{"formula": "Zr₃NbFe₈", "sg": "R3m", "xc": "r²SCAN", "spin polarisation P of the electric current [%]": 5, "smallest principal value of the plasma frequency tensor [eV]": 3.05, "free-carrier plasma frequency along the direction where it is highest [eV]": 3.39, "resistivity–MFP product [10⁻¹⁶ Ω m²]": 14.5, "(ρλ)_min (best transport axis) [10⁻¹⁶ Ω m²]": 13.5, "resistivity × electron MFP, worst axis [10⁻¹⁶ Ω m²]": 16.7}
{"formula": "η-Mo₃Mn₃C", "xc": "r²SCAN", "spin polarisation P of the electric current [%]": -14, "smallest principal value of the plasma frequency tensor [eV]": 1.84, "free-carrier plasma frequency along the direction where it is highest [eV]": 1.84, "resistivity–MFP product [10⁻¹⁶ Ω m²]": 30.3, "(ρλ)_min (best transport axis) [10⁻¹⁶ Ω m²]": 30.3, "resistivity × electron MFP, worst axis [10⁻¹⁶ Ω m²]": 30.3}
{"formula": "Mn₂Cu₄InSn", "sg": "R3̄m", "xc": "r²SCAN", "spin polarisation P of the electric current [%]": 53, "smallest principal value of the plasma frequency tensor [eV]": 6.23, "free-carrier plasma frequency along the direction where it is highest [eV]": 6.49, "resistivity–MFP product [10⁻¹⁶ Ω m²]": 12.2, "(ρλ)_min (best transport axis) [10⁻¹⁶ Ω m²]": 11.9, "resistivity × electron MFP, worst axis [10⁻¹⁶ Ω m²]": 13.0}
{"formula": "YFeIr", "sg": "Imma", "xc": "r²SCAN", "spin polarisation P of the electric current [%]": 9, "smallest principal value of the plasma frequency tensor [eV]": 3.79, "free-carrier plasma frequency along the direction where it is highest [eV]": 4.00, "resistivity–MFP product [10⁻¹⁶ Ω m²]": 14.9, "(ρλ)_min (best transport axis) [10⁻¹⁶ Ω m²]": 13.5, "resistivity × electron MFP, worst axis [10⁻¹⁶ Ω m²]": 16.5}